Calculated properties

* Ba3TeS2 [P-3m1], electrons in the conduction band: r²SCAN + spin-orbit coupling Seebeck coefficient (1e+18 cm⁻³ doping, 900 K) -642 μV K⁻¹, Seebeck coefficient (1e+19 cm⁻³ doping, 900 K) -444 μV K⁻¹, Seebeck coefficient (1e+20 cm⁻³ doping, 900 K) -250 μV K⁻¹, Seebeck coefficient (1e+21 cm⁻³ doping, 900 K) -85 μV K⁻¹
* AgAuO2 [P21/c], valence-band holes: HSE06 + spin-orbit coupling Seebeck coefficient (1e+18 cm⁻³ doping, 900 K) 766 μV K⁻¹, Seebeck coefficient (1e+19 cm⁻³ doping, 900 K) 568 μV K⁻¹, Seebeck coefficient (1e+20 cm⁻³ doping, 900 K) 373 μV K⁻¹, Seebeck coefficient (1e+21 cm⁻³ doping, 900 K) 200 μV K⁻¹
* La2O2(CN2) (lanthanum dioxymonocyanamide) [P-3m1], valence-band holes: r²SCAN + spin-orbit coupling Seebeck coefficient (1e+18 cm⁻³ doping, 900 K) 869 μV K⁻¹, Seebeck coefficient (1e+19 cm⁻³ doping, 900 K) 671 μV K⁻¹, Seebeck coefficient (1e+20 cm⁻³ doping, 900 K) 472 μV K⁻¹, Seebeck coefficient (1e+21 cm⁻³ doping, 900 K) 272 μV K⁻¹
* Cu2HgSnSeS3 [Cm], electrons in the conduction band: HSE06 + spin-orbit coupling Seebeck coefficient (1e+18 cm⁻³ doping, 900 K) -291 μV K⁻¹, Seebeck coefficient (1e+19 cm⁻³ doping, 900 K) -185 μV K⁻¹, Seebeck coefficient (1e+20 cm⁻³ doping, 900 K) -79 μV K⁻¹
* CsHSi2O5 [Pnma], valence-band holes: r²SCAN + spin-orbit coupling (remark: The holes are so heavy that they may hop rather than move in bands, which the calculation assumes) Seebeck coefficient (1e+18 cm⁻³ doping, 900 K) 841 μV K⁻¹, Seebeck coefficient (1e+19 cm⁻³ doping, 900 K) 642 μV K⁻¹, Seebeck coefficient (1e+20 cm⁻³ doping, 900 K) 444 μV K⁻¹, Seebeck coefficient (1e+21 cm⁻³ doping, 900 K) 246 μV K⁻¹
* K3PdH5 [P4/mbm], electrons: r²SCAN + spin-orbit coupling Seebeck coefficient (1e+18 cm⁻³ doping, 900 K) -724 μV K⁻¹, Seebeck coefficient (1e+19 cm⁻³ doping, 900 K) -526 μV K⁻¹, Seebeck coefficient (1e+20 cm⁻³ doping, 900 K) -330 μV K⁻¹, Seebeck coefficient (1e+21 cm⁻³ doping, 900 K) -149 μV K⁻¹
* CsCa(NO2)3 [R3], valence-band holes: HSE06 + spin-orbit coupling (remark: The holes are so heavy that they may hop rather than move in bands, which the calculation assumes) Seebeck coefficient (1e+18 cm⁻³ doping, 900 K) 858 μV K⁻¹, Seebeck coefficient (1e+19 cm⁻³ doping, 900 K) 660 μV K⁻¹, Seebeck coefficient (1e+20 cm⁻³ doping, 900 K) 462 μV K⁻¹, Seebeck coefficient (1e+21 cm⁻³ doping, 900 K) 263 μV K⁻¹
* MgSi2B12 [Pnma], valence-band holes: HSE06 + spin-orbit coupling Seebeck coefficient (1e+18 cm⁻³ doping, 900 K) 732 μV K⁻¹, Seebeck coefficient (1e+19 cm⁻³ doping, 900 K) 534 μV K⁻¹, Seebeck coefficient (1e+20 cm⁻³ doping, 900 K) 336 μV K⁻¹, Seebeck coefficient (1e+21 cm⁻³ doping, 900 K) 142 μV K⁻¹
* Cu2BeGeS4 [I-42m], valence-band holes: r²SCAN + spin-orbit coupling (remark: The undoped crystal's own electrons and holes change the coefficient by 10 μV/K or more up to 10¹⁸ per cm³ at 600 K and up to 10¹⁹ at 900 K, and the second set's often at heavier doping and lower temperature too. Those values, of which some even have their sign reversed, hang on the gap, and on giving electrons and holes the same relaxation time. r2SCAN usually makes a gap too narrow. HSE06 gives these bands a gap of 1.53 eV) Seebeck coefficient (1e+18 cm⁻³ doping, 900 K) -39 μV K⁻¹, Seebeck coefficient (1e+19 cm⁻³ doping, 900 K) 408 μV K⁻¹, Seebeck coefficient (1e+20 cm⁻³ doping, 900 K) 328 μV K⁻¹, Seebeck coefficient (1e+21 cm⁻³ doping, 900 K) 164 μV K⁻¹
* beta-lithium stannate, electrons in the conduction band: r²SCAN + spin-orbit coupling Seebeck coefficient (1e+18 cm⁻³ doping, 900 K) -536 μV K⁻¹, Seebeck coefficient (1e+19 cm⁻³ doping, 900 K) -340 μV K⁻¹, Seebeck coefficient (1e+20 cm⁻³ doping, 900 K) -158 μV K⁻¹
* CaTi2SnO6 [Amm2], electrons in the conduction band: HSE06 + spin-orbit coupling Seebeck coefficient (1e+18 cm⁻³ doping, 900 K) -719 μV K⁻¹, Seebeck coefficient (1e+19 cm⁻³ doping, 900 K) -521 μV K⁻¹, Seebeck coefficient (1e+20 cm⁻³ doping, 900 K) -322 μV K⁻¹, Seebeck coefficient (1e+21 cm⁻³ doping, 900 K) -127 μV K⁻¹
* ZnTaO3F [P-1], electrons in the conduction band: r²SCAN + spin-orbit coupling Seebeck coefficient (1e+18 cm⁻³ doping, 900 K) -775 μV K⁻¹, Seebeck coefficient (1e+19 cm⁻³ doping, 900 K) -577 μV K⁻¹, Seebeck coefficient (1e+20 cm⁻³ doping, 900 K) -379 μV K⁻¹, Seebeck coefficient (1e+21 cm⁻³ doping, 900 K) -188 μV K⁻¹
* BaYCuTe3 [Cmcm], valence-band holes: r²SCAN + spin-orbit coupling (remark: The undoped crystal's own electrons and holes change the coefficient by 10 μV/K or more up to 10¹⁸ per cm³ at 600 K and up to 10¹⁹ at 900 K, and the second set's often at heavier doping and lower temperature too. Those values hang on the gap, and on giving electrons and holes the same relaxation time. r2SCAN usually makes a gap too narrow. HSE06 gives these bands a gap of 0.90 eV) Seebeck coefficient (1e+18 cm⁻³ doping, 900 K) 140 μV K⁻¹, Seebeck coefficient (1e+19 cm⁻³ doping, 900 K) 364 μV K⁻¹, Seebeck coefficient (1e+20 cm⁻³ doping, 900 K) 206 μV K⁻¹, Seebeck coefficient (1e+21 cm⁻³ doping, 900 K) 66 μV K⁻¹
* Ba2ZrS4 [I4/mmm], valence-band holes: r²SCAN + spin-orbit coupling (remark: The undoped crystal's own electrons and holes change the coefficient by 10 μV/K or more up to 10¹⁹ per cm³ at 900 K, and the second set's often at heavier doping and lower temperature too. Those values, of which some even have their sign reversed, hang on the gap, and on giving electrons and holes the same relaxation time. r2SCAN usually makes a gap too narrow. HSE06 gives these bands a gap of 1.35 eV) Seebeck coefficient (1e+18 cm⁻³ doping, 900 K) -123 μV K⁻¹, Seebeck coefficient (1e+19 cm⁻³ doping, 900 K) 535 μV K⁻¹, Seebeck coefficient (1e+20 cm⁻³ doping, 900 K) 383 μV K⁻¹, Seebeck coefficient (1e+21 cm⁻³ doping, 900 K) 198 μV K⁻¹
* Sr4Al6MoO16 [I-4m2], electrons: r²SCAN + spin-orbit coupling (remark: The electrons are so heavy that they may hop rather than move in bands, which the calculation assumes) Seebeck coefficient (1e+18 cm⁻³ doping, 900 K) -744 μV K⁻¹, Seebeck coefficient (1e+19 cm⁻³ doping, 900 K) -546 μV K⁻¹, Seebeck coefficient (1e+20 cm⁻³ doping, 900 K) -346 μV K⁻¹, Seebeck coefficient (1e+21 cm⁻³ doping, 900 K) -139 μV K⁻¹
* Tl2P2S6 [Immm], valence-band holes: r²SCAN + spin-orbit coupling Seebeck coefficient (1e+18 cm⁻³ doping, 900 K) 770 μV K⁻¹, Seebeck coefficient (1e+19 cm⁻³ doping, 900 K) 572 μV K⁻¹, Seebeck coefficient (1e+20 cm⁻³ doping, 900 K) 374 μV K⁻¹, Seebeck coefficient (1e+21 cm⁻³ doping, 900 K) 176 μV K⁻¹